Calculated properties

Within HSE, a Zr–H defect pair (Zr_Hf–H_i) in monoclinic hafnium(IV) oxide in P2_1/c, no. 14 (remark: shallow levels aren't counted) is found to have a highest stable q of 1 e and a lowest stable charge state of -1 e. Within HSE, a Zn–Zr defect pair (ZnAl–ZrAl) in 2H-aluminium nitride (remark: shallow levels aren't counted) is found to have a highest stable q of 1 e and a lowest stable charge state of -1 e.